r2SCAN+rVV10 run on amorphous silicon-tellurium-selenium (12 at.% Si, 82 at.% Te and 6 at.% Se) (remark: a learned potential made the glass) finished: density = 5.200 g/cm³, Young's modulus = 18.370 GPa, mean coordination = 2.352, mean bond length = 2.683 Å, formation energy = 0.053 eV/atom
r2SCAN+rVV10 run on a-Al₂₀.₇Si₂₀.₇O₃₁.₁N₂₇.₆ (remark: a learned potential made the glass) finished: density = 3.008 g/cm³, Young's modulus = 185.293 GPa, mean coordination of the cations = 4.183, mean bond length = 1.779 Å, formation energy = -2.131 eV/atom
DFT (r2SCAN) run on Ca₂Mg₂ZrSi₃O₁₂ (I4₁/acd) finished: density = 3.87 g/cm³, energy above competing phases = 27 meV/atom, cohesive energy = 6.33 eV/atom
DFT (r2SCAN) run on Ti₅Ge₄ (Pnma) finished: density = 6.12 g/cm³, energy above competing phases = -22 meV/atom, cohesive energy = 5.06 eV/atom, states at Fermi level = 0.52 per eV per atom
r2SCAN+rVV10 run on Pr₄Pt₃Te (P6₃/mmc) finished: density = 9.45 g/cm³, energy above competing phases = 78 meV/atom, states at Fermi level = 0.26 per eV per atom
DFT (r2SCAN) run on Sr2La3Fe2Nb2P2N7 (I4/mmm) finished: density = 5.86 g/cm³, cohesive energy = 5.60 eV/atom, states at Fermi level = 0.028 per eV per atom
r2SCAN+U run on SrPrCoO4 (I4mm) finished: density = 6.65 g/cm³, energy above competing phases = -23 meV/atom
r2SCAN+rVV10 run on NiAgZnBi₂ (P1) finished: density = 9.68 g/cm³, energy above competing phases = 80 meV/atom, cohesive energy = 2.99 eV/atom, states at Fermi level = 0.32 per eV per atom
DFT (r2SCAN) run on MoO₃ (I23) finished: density = 4.47 g/cm³, energy above competing phases = -31 meV/atom, cohesive energy = 5.61 eV/atom [experimental value: MoO3 (orthorhombic, Pnma): cohesive energy 2136 kJ/mol, or 5.535 eV per atom (atomization energy at 0 K); MoO3 (rhombic, Pnma): density 4.7 g/cm³]
DFT (r2SCAN) run on TiIrAg₂ (P4/mmm) finished: density = 11.89 g/cm³, mean distance to the nearest neighbour = 2.668 Å, lattice constant a = 3.774 Å, lattice constant c = 4.470 Å, mean distance from the Ag site to its 12 nearest neighbours = 2.839 Å
hybrid DFT (HSE06) run on Ag2InGaO4 (P2/m), 1 + 1 superlattice finished: density = 7.182 g/cm³, mean distance to the nearest neighbour = 2.049 Å, lattice constant a = 5.468 Å, lattice constant b = 3.148 Å, lattice constant c = 6.510 Å, β of the conventional cell = 106.7 °
DFT-PBEsol run on CaSn₂ (P3̄m1) finished: density = 5.232 g/cm³, mean distance to the nearest neighbour = 2.993 Å, lattice constant a = 4.473 Å, lattice constant c = 5.084 Å, mean distance from the Ca site to its 6 nearest neighbours = 3.204 Å